First-principles data

BaMg2Bi2 (P-3m1), (11-22) surface plane by r2SCAN -> surface formation energy 0.55 J/m²
Ba2FeCl6 (P21/c) by r2SCAN+U+rVV10 -> average volume of barium atoms by Bader partitioning 25.6 Å^3, average volume of iron atoms by Bader partitioning 10.9 Å^3, average volume of chlorine atoms by Bader partitioning 30.4 Å^3
WPd12 (Im-3) by r2SCAN, with independent particles -> extinction coefficient k of the film at 248 nm 2.30, 248 nm refractive index (RI) of the film 1.32
RaCrF4 (I4/mcm) by r2SCAN+U -> average volume of radium atoms by Bader partitioning 27.6 Å^3, average volume of chromium atoms by Bader partitioning 14.0 Å^3, average volume of fluorine atoms by Bader partitioning 16.4 Å^3
Li3Cr3GeO8 (R-3m) by r2SCAN+U -> effective mass of electrons 2.90 mₑ
Ti2Pt2CuPdAu2 (P-4m2), 2/2 superlattice by r2SCAN -> volume 15.2 Å^3/atom
CaLaY14 (Amm2) by r2SCAN -> hull distance 49 meV per atom, cohesive energy (E_coh) 3.93 eV per atom, crystallographic density Dx 4.31 g/cm^3
Cr6O11 (P-1) by Boltzmann equation in r2SCAN+U -> proportion of κ_lat due to intermode phonon tunnelling at 300 K (Boltzmann transport, r²SCAN+U) 3.00 %, mean relative phonon linewidth at 300 K (BTE, r2SCAN+U) 0.70 %
ordered Hf0.25Zr0.25Ti0.5Ge0.5Si1.5 (C2) by MS2 -> density of states within about 0.4 eV of the Fermi energy 0.342 states/eV per atom
C4H12B10O4 (P-1) by HSE06 -> theoretical VBM–CBM gap 6.16 eV
Ba6O5F (C2/m) by r2SCAN -> electronic DOS at the Fermi energy 0.19 per eV per atom
Ta2NbReSe8 (Pmm2) by r2SCAN+rVV10 -> theoretical VBM–CBM gap 0.00 eV
FeVAsO6 (P4_2nm) by r2SCAN+U shifted to the HSE06 gap -> n(E ⊥ c) at 589 nm 2.42, nc(589 nm) 2.56
Ti2PdN (R3m) by r2SCAN -> formation energy per atom -1.23 eV per atom
Li3AgAt4 (I-42m) by r2SCAN + SOC -> valence-band spin splitting 0.00 meV, magnitude of the conduction-band spin splitting 0.00 meV, conduction-band spin-splitting coefficient α 0.09 eV Å
TiGeO4 (Cmmm) by HSE06 -> theoretical Eg (direct) 2.90 eV, theoretical fundamental gap including spin–orbit effects 2.90 eV